First-principles data

Nb₃Ta₄ (#166) | r²SCAN | calculated bandgap 0.0 eV
V₂CuS₄ (#227), Cu 2p photoelectron line, reference: copper, in space group 225 | r²SCAN | electron binding energy with the Fermi level taken as zero 932.11 eV | shift in binding energy -0.59 eV | initial-state core-level shift -0.52 eV | screening contribution to the core-level shift -0.06 eV
amorphous 80.2SiO₂-16.8P₂O₅-3K₂O (mol%) | r²SCAN+rVV10 (remark: a learned potential made the glass; the cells have voids) | average Born dynamical charge of potassium 1.23 e | average Born dynamical charge of oxygen -1.55 e | average Born dynamical charge of phosphorus 3.38 e | average Born dynamical charge of silicon 3.27 e
Rh₅GaS₈ (#216) | r²SCAN | barycentre of the filled part of the S 3p band referenced to the Fermi energy -4.47 eV